1. ScV2O6 (Cm, monoclinic): r2SCAN+U energy separation between the spin-up and spin-down valence band maxima 2.15 eV, E_CBM(opposite spin) − E_CBM 0.07 eV
2. YRe4Si2 (Cmmm): r2SCAN+rVV10 cell volume per atom 16.4 Å³/atom
3. MoAu5 (Cmmm): SevenNet-l3i5 (machine-learned potential) (remark: not the ground state; without LO-TO splitting) maximum zone-center phonon frequency (no LO-TO splitting) 125 cm^-1
4. NiB4 (R-3m, rhombohedral): DFT-r2SCAN formation energy -0.03 eV/atom